With DFT (r2SCAN), we obtain for the (0001) SrSnTeO6 surface (space group P312) (remark: may be polar) a surface energy per unit area of 2.09 J m-2.

Calculations on MgCu2SiS4 (space group I-42m) with DFT (PBEsol) yield a calculated min. direct gap of 1.643 eV. When MgCu2SiS4 (orthorhombic, Pmn21) is measured, the band gap is 3.2 eV.

With r²SCAN + SOC, we obtain for LaInPO (space group R-3m) a S_undoped(900 K) of -116 μV/K.

Calculations on EuH2SiO4 (space group I-42d) with DFT (r2SCAN) yield a Eu-site Vzz of -3.93 ×10²¹ V/m², an EFG asymmetry parameter η at the Eu site of 0.00, an abs(CQ) for Eu of 85.9 MHz, a highest nuclear quadrupole resonance frequency of europium of 25.8 MHz, a H-site Vzz of 0.35 ×10²¹ V/m² and an EFG asymmetry parameter η at the H site of 0.27.

With DFT (r2SCAN), we obtain for MnPd8Pt2 (space group C2/m) a second-order elastic constant C44 of 94.3 GPa, a second-order elastic constant C55 of 43.3 GPa, a second-order elastic constant C66 of 88.3 GPa, a second-order elastic constant C15 of -17.8 GPa, a second-order elastic constant C25 of -4.1 GPa and a second-order elastic constant C35 of 15.6 GPa.

With DFT (r2SCAN), we obtain for hafnium gallium antimonide (Hf2GaSb3) (space group P-4m2) a Hf 5d orbital occupancy per atom of 3.2, an occupied Hf 5d band center relative to the Fermi level of -2.27 eV, a Ga 4s orbital occupancy per atom of 1.2, an occupied Ga 4s band center relative to the Fermi level of -6.42 eV, a Ga 4p orbital occupancy per atom of 2.3 and a Sb 5s orbital occupancy per atom of 1.5.

Calculations on Ga2SbP (space group I-42d) with HSE06 + SOC yield a Seebeck coefficient S (undoped, DOS scattering, 900 K) of 68 μV/K.

With DFT (r2SCAN), we obtain for intermetallic Sm2PdGa12 (space group P4/nbm) a volume of 18.8 Å³/atom.

Calculations on calcium palladium phosphide (CaPd5P2) (space group Immm) with DFT (r2SCAN) yield an ε2 at 3 eV excluding the intraband (Drude) term of 8.8 and an ε2 at 5 eV excluding the intraband (Drude) term of 6.2.

Calculations on Y substituting for Nb (site 2 of 2) in NbSe2 (space group P63/mmc) (1 in 12) with r²SCAN+D3(BJ)-ATM yield a density of states N(E) averaged over approximately EF ± 0.4 eV of 0.572 states/eV per atom.

Calculations on a F atom occupying an O lattice site in calcium titanosilicate (space group C2/c) (Wyck. 4e, frac. coords [0, 0.07, 0.25]) with r²SCAN with HSE06 band edges (remark: further charges may be stable; Its formation energy is below zero at every Fermi level, so either the crystal takes up this defect in bulk, or a competing phase that would limit it isn't listed) yield a (+1/0) defect level above the top of the valence band of 3.88 eV and a (+1/0) defect level below the bottom of the conduction band of 0.81 eV.

Calculations on orthorhombic calcium zirconium oxide (space group Pnma) with B3LYP yield a formation energy from the elements of -3.63 eV atom⁻¹. Measurements on it find a formation enthalpy of -1766.9 kJ/mol (perovskite, 298.15 K).

With DFT (r2SCAN), we obtain for intermetallic Sr3Pt2Ga4 (space group C2/m) a formation energy from the elements of -0.78 eV atom⁻¹.

Calculations on YSc2ZrO (space group P4/mmm) with DFT (r2SCAN) yield a second-order elastic constant C11 of 107 GPa, a second-order elastic constant C12 of 68.3 GPa, a second-order elastic constant C13 of 54.1 GPa, a second-order elastic constant C33 of 132 GPa, a second-order elastic constant C44 of 62.9 GPa and a second-order elastic constant C66 of 65.2 GPa.

With DFT (r2SCAN), we obtain for intermetallic La2Mg4IrAu (space group Amm2) an ε2 at 0.5 eV excluding the intraband (Drude) term of 64, an ε2 at 0.75 eV excluding the intraband (Drude) term of 43, an ε2 at 1 eV excluding the intraband (Drude) term of 30, an ε2 at 1.25 eV excluding the intraband (Drude) term of 25, an ε2 at 1.5 eV excluding the intraband (Drude) term of 23 and an ε2 at 2 eV excluding the intraband (Drude) term of 21.

With r²SCAN with HSE06 band edges, we obtain for a La atom occupying a Ca lattice site in sodalite-type C4A3 (growth conditions giving the lowest defect formation energy) (remark: further charges may be stable) a defect formation enthalpy with the Fermi energy at midgap of -1.23 eV.

With DFT (r2SCAN), we obtain for intermetallic Sc5Mg3 (space group Cmmm) a net spin moment of 0.00 μ_B/atom.

With DFT (r2SCAN), we obtain for RbEu(SeO4)2 (space group C2/m) a mh* along b of 7.4 mₑ and an effective mass of holes at 3° to the a-axis of 7.8 mₑ.

Calculations on intermetallic LaAuAl (space group Imm2) with DFT (r2SCAN) yield a density of states at the Fermi level of 0.52 per eV per atom.

With DFT (r2SCAN), we obtain for intermetallic Zr4CdGa (space group I422) a density of states N(E) averaged over approximately EF ± 0.4 eV of 1.080 states/eV per atom and a highest Gamma-point phonon wavenumber of the calculated cell of 251.1 cm^-1.

Calculations on sodium copper sulfide (NaCuS2) (space group Pnnm) with DFT (r2SCAN) yield an electron effective mass along c of 0.35 mₑ, an electron effective mass along [100] of 2.5 mₑ and a me* along b of 3.6 mₑ.

Calculations on yttrium manganese sulfide (Y4MnS7) (space group Cm) with DFT (r2SCAN) yield a me* (DOS) of 0.79 mₑ, a NC (300 K) of 1.8e+19 per cm³, a gap to the next-higher conduction band in the same spin channel of 0.45 eV, a hole effective mass of 2.8 mₑ, a mdh* of 4.5 mₑ and an effective density of states for holes at room temperature of 2.4e+20 per cm³.

Calculations on sodium holmium bismuth sulfide (Na2HoBiS4) (space group P2/m) with DFT (r2SCAN) (remark: 4f levels left out) yield an E_hull of 2 meV/atom, a D_calc of 4.92 g cm⁻³ and a DFT+SOC formation energy of -1.473 eV atom⁻¹.

With DFT (r2SCAN), we obtain for Na2ZnB6O11 (space group C2/c) a second-order elastic constant C11 of 90.9 GPa, a second-order elastic constant C12 of 55.3 GPa, a second-order elastic constant C13 of 27.0 GPa, a second-order elastic constant C22 of 93.8 GPa, a second-order elastic constant C23 of 29.3 GPa and a second-order elastic constant C33 of 164 GPa.

Calculations on zirconium zinc antimonide (Zr5Zn2Sb) (space group I4/mcm) with DFT (r2SCAN) yield a Fermi-level DOS including spin-orbit effects of 0.69 per eV per atom.

With DFT (r2SCAN), we obtain for calcium indium tin oxide (CaIn2SnO6) (space group R3) a lowest Γ-point phonon frequency excluding acoustic modes (imaginary reported as negative) of 135.3 cm^-1, a mean high-frequency relative permittivity of 4.058, a directionally averaged long-wavelength refractive index of 2.014 and an optical anisotropy Δn (ne − no) of -0.047.

Calculations on amorphous Si0.7Ti0.3O2 on SiGe3 with dielectric-dependent PBE0 (remark: a learned potential made the glass; this method failed its lab check) yield a calculated band-gap energy of the gate insulator of 7.212 eV.

Calculations on holes in gallium orthoniobate (space group I-4) with r²SCAN + SOC (remark: The holes are so heavy that they may hop rather than move in bands, which the calculation assumes) yield a Seebeck coefficient (1e+18 cm⁻³ doping, 600 K) of 887 μV/K, a Seebeck coefficient (1e+19 cm⁻³ doping, 600 K) of 688 μV/K, a Seebeck coefficient (1e+20 cm⁻³ doping, 600 K) of 490 μV/K and a Seebeck coefficient (1e+21 cm⁻³ doping, 600 K) of 290 μV/K.

Calculations on CdAlAsSe (space group R3m) with r²SCAN+rVV10 yield a bulk modulus B0 of 65 GPa.

Calculations on calcium rhodium silicide (Ca2RhSi2) (space group C2/m) with DFT (r2SCAN) (remark: metallic, and in good metals electrons carry most of the heat) yield a Pugh's ductility index (B/G) of 1.49, a longitudinal elastic wave velocity (vl) of 5.78 km/s, a transverse speed of sound of 3.44 km/s, an average elastic wave velocity vm of 3.81 km/s, a Debye temperature of 414 K and a minimum phonon thermal conductivity of 0.94 W/(m K).

Calculations on Cs2HgH2Br6 (space group C2/m) with r²SCAN+rVV10 yield an E(VB) − E(VB−1) of 0.58 eV.

Calculations on calcium bismuth oxide (CaBiO3) (space group Pnma) with DFT (r2SCAN) yield an abs(CQ) for Bi of 269 MHz and a highest nuclear quadrupole resonance frequency of bismuth of 42.2 MHz.